Crystal; Space group; Method; Sommerfeld coefficient γ in r2SCAN [mJ/(mol K²)]
Ta2V3Ge (tantalum vanadium germanide); Cmcm; r2SCAN with the coupling to phonons; 25.49
La5CoGa2; Pbam; r2SCAN with the coupling to phonons; 29.92